Crystal & Symmetry & Functional & Result \\
\hline
hexagonal Laves phase HfAl2 & - & r²SCAN+rVV10 & unit cell volume (12 atoms) 203.9 Å³; volume per atom 16.99 Å³ \\
C20H20F6O4PS12 & P-1, no. 2 & r²SCAN+D4 & volume of the unit cell 742.8 Å³; number of formula units Z 1 \\
Ti2Mo2C3 & R-3m, no. 166 & PET-OMat-S (machine-learned potential) & unit cell volume (hexagonal axes) 241.5 Å³; number of formula units Z 3 \\
FePt2Pd & Pmmm, no. 47 & DFT (r2SCAN) & unit-cell volume 58.24 Å³; number of atoms in the cell 4 \\
GdRu2 & P63/mmc & BLYP & unit-cell volume 227.3 Å³; number of formula units Z 4; volume per atom 18.94 Å³ \\
TiMnRhGe & F-43m, no. 216 & BEEF-vdW & unit cell volume (Z = 4) 215.5 Å³ \\
MnCo5Zn6 & Cmmm & PET-OMat-S (machine-learned potential) & unit cell volume (Z = 2) 291.8 Å³ \\
KZnSb & P63/mmc & DFT-PBEsol & cell volume V (6 atoms) 180.4 Å³ \\
Y4HfNb2O12 & C2/m & DFT (r2SCAN) & volume of the unit cell 491.7 Å³; number of atoms in the cell 38 \\
Li4Au2AgAl & R-3m, no. 166 & MACE-MPA-0 (machine-learned potential) & volume of the unit cell (hexagonal axes, Z = 3) 363.9 Å³ \\
HfIr2Cu & P4/mmm & DFT (r2SCAN) & unit cell volume 59.40 Å³; number of atoms in the cell 4 \\
KCu7P16 & P1, no. 1 & DFT (r2SCAN) & cell volume V 422.9 Å³; number of atoms in the cell 24 \\